AgSn (Cmcm); DFT (r2SCAN); interband ε2 (3 eV) 9.8; interband ε2 (5 eV) 3.3